DFT results

MnTiS3 (R-3) by r²SCAN => volume 18.5 Å³ per atom
rhombohedral CaTlSeBr (No. 160) by r2SCAN+rVV10 => volume 30.8 Å³ per atom
tetragonal AgYSe2 (No. 113), holes in the valence band by HSE06 with spin–orbit coupling => highest power factor over relaxation time (300 K) 6.1 ×10¹⁰ W/(m K² s), highest power factor over relaxation time (600 K) 23 ×10¹⁰ W/(m K² s), highest power factor over relaxation time (900 K) 44 ×10¹⁰ W/(m K² s)
MgCd2ZnAs4 (P21), temperature: 300 by r²SCAN => lattice thermal conductivity along c at 300 K by the Boltzmann equation in r2SCAN 1.72 W/(m K)
orthorhombic Mn2CaNAs (No. 63) by r²SCAN (remark: not the ground state; doubtful: it relaxed to a cell whose proportions differ from the given one's by over 8%) => density of states within about 0.4 eV of the Fermi level 0.517 states/eV per atom, spin polarisation near the Fermi level 13.13 %, shear modulus (Hill average) 58.64 GPa, Young's modulus (Hill average) 141.3 GPa, highest zone-centre vibration of the computed cell 609.1 cm⁻¹, largest spin moment on one atom 3.022 μB
Sr2InF7 (P21/c) by r²SCAN => electron Frohlich coupling 4.20, electron polaron binding 201 meV, electron polaron mass 1.7 m_e, mean longitudinal polar phonon 45 meV
tetragonal SnInIr2Sr (No. 129) by r²SCAN => states at Fermi level with spin-orbit coupling 0.41 per eV per atom
In3Te (R-3m) by r2SCAN+rVV10 => permittivity at 633 nm (ε1) -15, permittivity at 633 nm (ε2) 27
ordered InSe0.75S0.25, 2D sheet by r2SCAN+D3(BJ) (remark: doubtful) => electron affinity 4.34 eV
trigonal MgBa2H6 (No. 164) by r²SCAN => bulk over shear modulus 1.22, longitudinal sound speed 4.59 km/s, transverse sound speed 2.87 km/s, mean sound speed 3.16 km/s, Debye temperature 390 K, minimum lattice thermal conductivity 0.98 W/(m K)
tetragonal Al2Fe2YC (No. 123), double counting: fixed, bands: r2scan, kelvin: 600 by r2SCAN+DMFT at 600 K with a fixed double counting => magnetic ions' share of the states at the poorer edge of the gap by DMFT, taken as 0 if there is no gap or a wide band sets it 0.00 %
trigonal SnCu2Y2Ge (No. 156) by HSE06 => calculated band gap with spin-orbit coupling 0.00 eV
(010)-oriented monoclinic V2MnO6 surface (No. 15), terminated by 2 O over MnV2 by r2SCAN+U => surface energy 0.53 J/m²
monoclinic Al2Li2SSe3 (No. 5) by PBEsol => static permittivity 7.4
HoOCl (P4/nmm), at 600 K by r²SCAN => median free path (heat carriers) 3.2 nm, median speed (heat carriers) 2.7 km/s, median lifetime (heat carriers) 1.4 ps
rhombohedral Bi2Sb2Te2S (No. 166) by r2SCAN+D4 => volume 31.6 Å³ per atom
triclinic Al2Ga3Zn3 (No. 2) by r²SCAN => resistivity times mean free path along worst axis 9.35 ×10⁻¹⁶ Ω m²
cubic Cd4Pd13La6 (No. 229) by r²SCAN => shear modulus 34.6 GPa, Young's modulus 92.8 GPa, Poisson ratio 0.34, density 9.14 g/cm³, hydrostatic bulk modulus 97.7 GPa, universal anisotropy index 0.55
HfCl2 (P21/m) by r2SCAN+rVV10 => hole density of states mass 1.7 m_e, effective density of valence states at 300 K 5.4e+19 per cm³, distance to the next valence band 0.05 eV
Ag2MoO4 (Fd-3m) by r²SCAN => energy of formation -1.32 eV per atom [experimental value: formation enthalpy = -1.28 eV/atom (298 K)]
monoclinic InAlGa6As7Sb (No. 8), -0.5% uniaxial strain along [001] by PET-OMat-S (machine-learned potential) => volume 25.1 Å³ per atom
(001)-oriented tetragonal Ti5O4 surface (No. 87) by r²SCAN => work function 2.54 eV
trigonal NpHgSrI6 (No. 149) by r2SCAN+rVV10 => distance to the next valence band of its spin 0.12 eV
(110)-oriented tetragonal Co3Rh surface (No. 123), 5.4 Å film by r²SCAN => density of states within about 0.2 eV of the Fermi level 0.906 states/eV per atom, spin polarisation near the Fermi level -60.22 %, largest spin moment on one atom 2.088 μB
orthorhombic ZnIrRhV (No. 25) by r²SCAN => elastic constant (C44) 122 GPa, elastic constant (C55) 133 GPa, elastic constant (C66) 123 GPa
CaNiIrP2 (I-4m2) by r²SCAN => resistivity times mean free path along worst axis 20.5 ×10⁻¹⁶ Ω m²
K2HgZn2GeTe6 (C2/c) by r²SCAN => calculated band gap 0.82 eV
triclinic CrRa2N3 (No. 2) by r2SCAN shifted to the HSE06 gap => calculated onset above band gap 0.09 eV, onset of direct absorption at 10 per μm 2.11 eV, direct absorption at 589 nm 10 per μm, efficiency of an ideal solar cell 0.5 μm thick by direct absorption 24.9 %
1L GaS on a TiC(100) electrode by r2SCAN+rVV10 with HSE06 band edges (remark: this method failed a lab check: a barrier's change between two contacts, against spectra) => electron barrier 0.695 eV, hole barrier 2.58 eV
monoclinic C2H7NS (No. 9) by r2SCAN+rVV10 => hole mass (at 7° from [10−1]) 0.87 m_e, hole mass (along b) 1.6 m_e, hole mass (at 20° from the normal to the bc plane) 7.7 m_e
Ca3TeO6 (P21/c), (001) surface, ending in O over Ca, from the bulk band edges by HSE06 => surface ionization energy 6.18 eV
orthorhombic ZnSeO3 (No. 61) by r²SCAN => compliances at 0 K (S11) 14.3 1/TPa, compliances at 0 K (S22) 10.4 1/TPa, compliances at 0 K (S33) 23.3 1/TPa, compliances at 0 K (S12) -6.59 1/TPa, compliances at 0 K (S13) -1.18 1/TPa, compliances at 0 K (S23) -4.89 1/TPa